Computed values

rhombohedral Nb$_2$AsTe$_2$ (#166)
functional: r²SCAN+rVV10
density: 7.27 g/cm³
energy above competing phases: 112 meV/atom
cohesive energy: 4.87 eV/atom
states at Fermi level: 0.60 per eV per atom

tetragonal V$_2$Bi (#139), double counting: fixed, kelvin: 600
functional: PBEsol+DMFT at 600 K with a fixed double counting
magnetic ions' share of the states at the poorer edge of the gap by DMFT, taken as 0 if there is no gap or a wide band sets it: 0.0 %